DFT results

crystal & space group & case & observed & theory & remark & result \\
\hline
PaCaRa$_2$O$_6$ & C2/m & - & - & r2SCAN & - & shortest Pa–O distance 2.15 Å; shortest Ca–O distance 2.32 Å; shortest Ra–O distance 2.83 Å \\
Bi$_2$Zn$_2$SrBa$_3$Sb$_2$ & Pm & - & - & LDA & - & calculated electronic band gap 0.00 eV \\
Ni(111) on BeO(10−10) (wurtzite structure) & - & - & Ni on BeO: work of adhesion = 0.187 J/m² (liquid metal, hydrogen atmosphere, contact angle) & r2SCAN+rVV10 & this method failed a lab check: a work of adhesion's change between two substrates & interface separation energy 0.94 J m-2; work of adhesion W$_{ad}$ (at most 2γ_metal) 0.94 J m-2; contact angle 128 ° \\
face-centered cubic thallium metal & - & - & - & r2SCAN & - & L* value 89; CIELAB a* 4; color parameter b* -2; CIELAB chroma 5 \\
Sr$_4$BaTe$_5$ & I4/mmm & - & - & r2SCAN+rVV10 & - & ab-plane hole mass 0.65 mₑ; m$_h$* along c 0.71 mₑ \\
RbW4O12 & Im-3m & - & - & HSE06 & - & B (HSE06) 258 GPa; elastic shear modulus μ at the HSE06 level 151 GPa; E (HSE06) 378 GPa \\
CuFeMn$_2$N & P4/mmm & - & - & r2SCAN & - & mean imaginary dielectric constant ε₂ due to interband transitions at wavelengths of 800 to 2500 nm 24 \\
TiVPt2 & P4/mmm & - & - & r2SCAN & - & net magnetic moment μ 0.00 μ_B/atom \\
Rh$_4$La$_2$Si$_4$ON & P4/mmm & 1 + 1 superlattice & - & r2SCAN & doubtful & mean nearest-neighbour (NN) distance of oxygen for a coordination number of 2 1.754 Å \\
WCs$_2$Se$_4$ & Pnma & - & - & r2SCAN+SOC & - & spin splitting of the valence band 0.00 meV; valence-band spin-splitting constant 0.00 eV Å; spin-orbit-induced spin splitting in the conduction band 0.00 meV; CB spin-splitting coefficient α 0.00 eV Å \\
VCrLi$_2$O$_4$ & I$\bar{4}$m2 & - & - & r2SCAN+U & the magnetic order is undecided & net magnetic moment μ 0.00 μ_B/atom \\
strontium selenate & P2$_1$/c & Li dopant on a Sr site & - & r2SCAN with HSE06 band edges & - & ZPL of the conduction-band-to-defect transition (initial charge state 0) 4.24 eV; Franck–Condon relaxation energy on electron trapping by the 0 charge state 1.50 eV; mean phonon energy ħω for electron capture at q = 0 58 meV; Huang–Rhys factor (lower bound) for electron capture in the 0 charge state 25.7; classical CC-diagram barrier to nonradiative electron trapping by a defect of charge 0 1.25 eV; photoluminescence peak energy for radiative recombination of a conduction-band electron with the defect in charge state 0 2.74 eV \\
silver tetrathiotungstate & I$\bar{4}$2m & - & - & LDA & - & volume per atom 21.6 Å^3/atom \\
indium(III) antimonide-IV & Cmcm & +2.4% uniaxial strain along [100] & - & HSE06 & - & density of electronic states g(E) within roughly 0.4 eV on either side of the Fermi level 0.311 states/eV per atom \\
η-carbide-type Ni$_2$Ti$_4$O & - & - & Ni2Ti4O (phase not stated): Young's modulus = 261.9 GPa (reaction phase in brazed joint, nanoindentation) & LDA & - & isotropic shear modulus 72.5 GPa; polycrystalline elastic modulus E 195 GPa; Poisson's ratio (polycrystalline average) 0.342; c$_{11}$ 290 GPa; c$_{12}$ 164 GPa; c$_{13}$ 164 GPa \\
CuPt$_4$La$_2$As$_3$ & P$\bar{4}$m2 & - & - & r2SCAN & - & electric field gradient V$_{zz}$ at La -2.53 ×10²¹ V/m²; (V$_{xx}$ − V$_{yy}$)/V$_{zz}$ at the La site 0.51; absolute value of the nuclear quadrupole coupling constant of lanthanum 12.6 MHz; frequency of the uppermost La NQR line 2.63 MHz; electric field gradient V$_{zz}$ at Cu 2.44 ×10²¹ V/m²; (V$_{xx}$ − V$_{yy}$)/V$_{zz}$ at the Cu site 0.00 \\
NaGeN & R3m & - & - & HSE06+D3 & - & frequency of the highest optical mode at Γ calculated with the HSE06 hybrid functional, neglecting LO–TO splitting 610 1/cm; HSE06-calculated ratio of the strongest infrared line's strength to the summed strength of all lines 80 %; band strength A of the most intense infrared absorption with the HSE06 hybrid functional 1616 km/mol per formula unit; ΣI_IR/V (all modes, HSE06) 49.75 km/mol per Å³; HSE06 frequency of the most intense IR mode 498 1/cm \\
LiKO$_2$ & P6$_3$/mmc & - & - & PBEsol & - & volume per atom 12.7 Å^3/atom \\
Ti$_6$Ca$_2$O$_{11}$N$_2$ & Cm & - & - & r2SCAN shifted to the HSE06 gap & - & direct absorption edge (α = 1 μm⁻¹) 3.26 eV; calculated absorption threshold measured from the band-gap energy 0.31 eV; direct absorption edge (α = 10 μm⁻¹) 3.37 eV; direct contribution to the absorption coefficient at 589 nm 0.00 per μm; maximum theoretical PV efficiency for a 0.5-micrometer-thick absorber (direct absorption only) 2.3 % \\
ZnMg$_2$O$_3$ & Immm & temperature: 300 & - & r2SCAN & - & Γ$_{4ph}$/Γ$_{total}$ of heat-carrying phonons at room temperature (r2SCAN, BTE) 10.1 %; thermal-conductivity-weighted median phonon mean free path at room temperature from r2SCAN BTE calculations 192.9 nm \\
Ca6AsP2Cl3 & C2/m & - & - & r2SCAN+rVV10 & - & hole effective mass along a 1.6 mₑ; b-axis hole effective mass 1.6 mₑ; out-of-plane hole effective mass (⊥ ab) 3.5 mₑ \\
Cr$_2$MnNa$_2$Se$_6$ & C2/m & - & - & r2SCAN & - & net magnetic moment μ 0.82 μ_B/atom \\
Ni$_4$La$_3$Ge$_2$Si$_2$ & Immm & - & - & r2SCAN & - & volume per atom 18.8 Å^3/atom \\
CuMgPtO4 & Imma & - & - & r2SCAN+U & - & θ$_{CW}$ -57 K \\